First-principles data

crystal & symmetry & case & theory & change in volume [%] \\
\hline
F6 Hf1 Li2 & P-31m & at 6 gigapascals & r²SCAN & -7.112 \\